At the HSE06 level, Al3CoO6 (R32, no. 155) shows a cell volume V (hexagonal axes) of 506.4 Å³ and a number of atoms in the cell of 60. According to r2SCAN+rVV10, BiRbSiS4 (P2_1/c, no. 14) has a unit cell volume (Z = 4) of 733.9 Å³ and a volume per atom of 26.21 Å³. At the r²SCAN level, Ni2CoSc8 (C2/m, no. 12) shows a unit cell volume of 427.5 Å³ and a number of formula units Z of 2. At the r2SCAN+D3 level, KGaSnSe4 (I222) shows a volume of the conventional unit cell (14 atoms) of 425.7 Å³.